Simulation summary

According to r2SCAN, B₂BaS₄ [Cc, monoclinic] (remark: without LO-TO splitting) has a highest zone-center phonon frequency of 907 cm⁻¹.

According to r²SCAN+rVV10, Ca₂LaInSe₄ (calcium lanthanum indium selenide) [P2/m, monoclinic] (at 600 K) (remark: These force constants put the top of the spectrum at 230 cm⁻¹, where frozen waves give 243, so the fit is doubtful) has a cubic forces at classical thermal displacements percent of harmonic of 30, a four phonon percent of heat carrying phonons scattering of 19 and a tunnelling percent of conductivity of 20.